First-principles data

- CsGaHP3O10 [C2], mobile holes (h⁺): HSE06 + SOC (remark: The holes are so heavy that they may hop rather than move in bands, which the calculation assumes) maximum PF/τ at room temperature 9.5 ×10¹⁰ W/(m K² s), maximum PF/τ at 600 K 9.2 ×10¹⁰ W/(m K² s), maximum PF/τ at 900 K 10 ×10¹⁰ W/(m K² s)
- MnTeO4 [P2/c]: r²SCAN+U bulk modulus 140 GPa